Q: What does AMSET without the carriers' screening of phonons (r2SCAN's bands fitted to HSE06's, with spin-orbit coupling) give for Th3P4-type Th3Sb4 (temperature: 600, bands: hse06, carriers: electrons, doping: 19)?
A: The electron mobility μe at 600 K along the second-highest-mobility axis (AMSET) is 187 cm2/V·s, the fraction of electron scattering due to polar phonons in the pure crystal at 600 K is 96 % and the electron POP scattering rate at 600 K (undoped crystal) is 26.9 per ps.